DFT results

TaNbSe (P4/nmm, #129)
functional: rev-vdW-DF2
volume of the unit cell (6 atoms): 112.6 Å³

Sc4I3Cl3 (Cm)
functional: r²SCAN+rVV10
unit cell volume: 587.0 Å³
number of formula units Z: 2

Mn4Nb2O9 (P-3c1, #165)
functional: PBE+D3
remark: D3 may have made this false
volume of the unit cell: 347.4 Å³
number of atoms in the cell: 30
volume per atom: 11.58 Å³

Cd3HgSeS3 (P1, #1)
functional: r²SCAN
unit cell volume: 423.4 Å³
number of formula units Z: 2

KTl2BS3 (Cm, #8)
functional: r²SCAN
unit-cell volume: 378.6 Å³
number of atoms in the cell: 14

CaSc2S4 (Pnma, #62)
functional: r²SCAN
unit cell volume: 581.3 Å³
number of formula units Z: 4

CdI2-type PdTe2
functional: r²SCAN+rVV10
unit cell volume (Z = 1): 73.73 Å³

MgCaO2 (R-3m, #166)
functional: HSE06
volume of the unit cell (hexagonal axes): 138.0 Å³
number of atoms in the cell: 12

Cu3BrI2 (Imm2, #44)
functional: MS-PBEl
cell volume V (12 atoms): 311.5 Å³
volume per atom: 25.96 Å³

Sr2AsBr (I41/amd, #141)
functional: r²SCAN
volume of the unit cell (16 atoms): 524.4 Å³

LiTl3Mo2O8 (P63mc, #186)
functional: r²SCAN
cell volume V (28 atoms): 493.1 Å³
volume per atom: 17.61 Å³

alpha′-Ag3In (Pm-3m)
functional: PET-MAD-S 1.6 (machine-learned potential)
cell volume V: 73.76 Å³
number of atoms in the cell: 4

CaNiAgGe (P4/nmm, #129)
functional: SevenNet-l3i5 (machine-learned potential)
conventional cell volume: 160.1 Å³
number of formula units Z: 2

Na2CO3 (P-1, #2)
functional: PBE
cell volume V: 145.3 Å³
number of atoms in the cell: 12

Ba2ZnAl7 (P-4m2, #115)
functional: SevenNet-0 (machine-learned potential)
cell volume V (10 atoms): 237.4 Å³
volume per atom: 23.74 Å³

La8Ru3Rh2 (C2/m, #12)
functional: r²SCAN
unit-cell volume (Z = 2): 778.7 Å³
volume per atom: 29.95 Å³

K14TlY10Sc5S30 (C2/m, #12)
functional: r²SCAN
volume of the unit cell: 2994 Å³
number of atoms in the cell: 120

EuAg2Al3 (P6/mmm, #191)
functional: r²SCAN
cell volume (Z = 1): 117.5 Å³

RbUAuSe3 (Cmcm, #63)
functional: PET-OMat-S (machine-learned potential)
cell volume (24 atoms): 710.1 Å³

Ca2CuNiSi4 (Imm2, #44)
functional: HISS
volume of the unit cell: 569.8 Å³
number of atoms in the cell: 32
volume per atom: 17.81 Å³

ordered Al0.7In0.1Ga0.2As0.4Sb0.6 (Pm, #6)
functional: PET-MAD-S 1.6 (machine-learned potential)
unit cell volume: 544.3 Å³
number of atoms in the cell: 20

V2Ni2GeSi (P4mm, #99)
functional: PBEsol
conventional cell volume: 74.18 Å³
number of formula units Z: 1

VCo2Zn (Fm-3m, #225)
functional: PET-OMat-S (machine-learned potential)
unit-cell volume: 186.9 Å³
number of atoms in the cell: 16

Zn5S2SeTe2 (Cm, #8)
functional: PBEsol
cell volume: 460.8 Å³
number of formula units Z: 2

LiNiP (Pnma)
functional: PET-OMat-S (machine-learned potential)
unit cell volume (12 atoms): 149.2 Å³

La2Ru2CPb2 (C2/m, #12)
functional: PBEsol
unit cell volume (14 atoms): 311.6 Å³

MnNi4 (I4/m)
functional: r²SCAN
volume of the conventional unit cell (10 atoms): 111.1 Å³
volume per atom: 11.11 Å³

ZnBe3Te4 (P3m1, #156)
functional: r²SCAN
unit cell volume (8 atoms): 193.0 Å³

Cs2FBr (Fm-3m)
functional: r²SCAN
cell volume (Z = 4): 541.0 Å³

Th2NSbO (I-4m2, #119)
functional: PBEsol
unit cell volume (10 atoms): 204.9 Å³

wurtzite CdTe (P63mc, #186)
functional: r²SCAN
conventional cell volume (Z = 2): 141.1 Å³
volume per atom: 35.29 Å³

Rb2WBr6 (Fm-3m)
functional: r²SCAN
cell volume: 1195 Å³
number of formula units Z: 4
volume per atom: 33.19 Å³